[DFT (PBEsol)] CoGeSn (space group F4̄3m): conventional cell volume (12 atoms) = 202.4 Å³
[DFT (PBEsol)] In₂Ti₃ (space group R3̄m): conventional cell volume (hexagonal axes) = 274.2 Å³, number of atoms in the cell = 15
[rev-vdW-DF2] AuPS₂ (space group Pm): conventional cell volume = 87.72 Å³, number of formula units Z = 1
[PET-OMat-S (machine-learned potential)] O₃SiZn (space group R3c): conventional cell volume (hexagonal axes) = 260.7 Å³, number of formula units Z = 6, volume per atom = 8.692 Å³
[r2SCAN meta-GGA] NaAgTe (space group P63/mmc): conventional cell volume = 158.3 Å³, number of atoms in the cell = 6
[r2SCAN meta-GGA] Ca₄PSi (space group I4₁/amd): conventional cell volume (24 atoms) = 679.9 Å³, volume per atom = 28.33 Å³
[r2SCAN+rVV10] Ca9Sb6O2 (space group I4/m): conventional cell volume (34 atoms) = 931.3 Å³
[rVV10] V2MoTe6 (space group C2/m): conventional cell volume = 470.9 Å³, number of formula units Z = 2
[rev-vdW-DF2] MoSeTe (space group P6₃mc): conventional cell volume = 136.6 Å³, number of formula units Z = 2
[r2SCAN+rVV10] GePdSe₃ (space group C2/m): conventional cell volume = 489.3 Å³, number of atoms in the cell = 20
[PET-OMAD-S (machine-learned potential)] Br₆CsPb₂Tl (space group Pmn2₁): conventional cell volume (20 atoms) = 690.7 Å³, volume per atom = 34.53 Å³
[r2SCAN+rVV10] AcMnO₃ (space group Pm3̄m): conventional cell volume = 61.60 Å³, number of formula units Z = 1